N12 predicts that ZrAgZn2 in Fm-3m has a unit cell volume (16 atoms) of 264.9 Å³. r²SCAN+rVV10 gives GaSCl in Pmn21 a unit cell volume (12 atoms) of 284.0 Å³ and a volume per atom of 23.67 Å³. DFT (PBEsol) predicts that Ag2HgSiSeTe3 in Cm has a unit cell volume of 464.2 Å³ and a number of formula units Z of 2. r²SCAN+rVV10 predicts that BaSrS2 in R-3m has a unit cell volume (hexagonal axes) of 358.2 Å³ and a number of formula units Z of 3. DFT (r2SCAN) predicts that Hf4MnGa3 in Pmm2 has a unit cell volume of 147.1 Å³ and a number of atoms in the cell of 8. DFT (PBEsol) gives CaCd2Sb2 in P-3m1 a unit cell volume (Z = 1) of 139.6 Å³. DFT (r2SCAN) predicts that HfZrSi2 in P4/mmm has a unit cell volume of 77.48 Å³ and a number of atoms in the cell of 4. DFT (PBEsol) gives ZrV2 in I4/mmm a unit cell volume (Z = 2) of 96.43 Å³. TPSS predicts that MgNbRuIr in F-43m has a unit cell volume (Z = 4) of 246.2 Å³. optB88-vdW predicts that La2Rh in Fm-3m has a unit cell volume (12 atoms) of 351.3 Å³. PET-OMat-S (machine-learned potential) gives VSn2MoO8 in Imm2 a unit cell volume (24 atoms) of 284.6 Å³ and a volume per atom of 11.86 Å³. r²SCAN+rVV10 predicts that Cs2ZrBr2F4 in I4/mmm has a unit cell volume of 460.6 Å³ and a number of formula units Z of 2.